Calculated properties

crystal	space group	measured	functional	melting temperature from a universal interatomic potential [K]	heat of fusion by a universal potential [kJ/mol]	volume change on melting (universal potential) [%]
SmMgAu₄Al₅	I4̄m2, No. 119	-	PET-OMat, by thermodynamic integration	802	136	-1.2
Sr₂ScGe	I4/mmm, No. 139	-	PET-MAD, by thermodynamic integration	1073	42.4	4.7
Sc₃Au	Pnma, No. 62	-	PET-MAD, by thermodynamic integration	1191	46.0	2.6
T2-Ta₅SiB₂	-	-	PET-MAD, by thermodynamic integration	2834	414.4	7.0
Sc₆Ni₈Ir₈Si₇	Fm3̄m, No. 225	-	PET-OMat, by thermodynamic integration	1076	371	3.7
L12 ScGa₃	Pm3̄m, No. 221	-	PET-MAD, by thermodynamic integration	1192	68.8	8.4
Ti3P-type Nb3Si	P42/n	melting point 1945 °C (Ti3P type, incongruent)	PET-MAD, by thermodynamic integration	2281	124.8	2.8
NdTb3Zn2	P4/mmm	-	PET-OMat, by thermodynamic integration	794	63.6	2.9
Sc₂Al	P6₃/mmc, No. 194	-	PET-OMat, by thermodynamic integration	1485	56.4	4.1
Lu15Co16Ni17	F-43m	-	PET-OMat, by thermodynamic integration	1183	869	8.0
Co₄Al	I4/m, No. 87	-	PET-OMat, by thermodynamic integration	1184	57.5	3.8